Simulation summary

TiZn2Ge (P4/mmm) was studied in r2SCAN, where its volume equals 15 Å³ per atom.
ZnAu3Sc2Mg2 (P-4m2) was studied in rev-vdW-DF2, where its volume equals 18 Å³ per atom.
Within PET-OMat-S+D3(BJ) (machine-learned potential), ScSeCl (Pmmn) is found to have a volume of 24 Å³ per atom.
Within SOGGA, MgSnTe2 (P4/nmm) is found to have a volume of 28 Å³ per atom.
In4ScLuS8 (C2/m) was studied in r2SCAN, where its volume equals 24 Å³ per atom.
Within r2SCAN, Sc4MgHf (P4/mmm) is found to have a volume of 24 Å³ per atom.
SnAuRhSc (I-4m2) was studied in BEEF-vdW (remark: doubtful: it relaxed to a cell whose proportions differ from the given one's by over 8%), where its volume equals 19 Å³ per atom.
Within HSE06, Ba3STe2 (P-3m1) is found to have a volume of 40 Å³ per atom.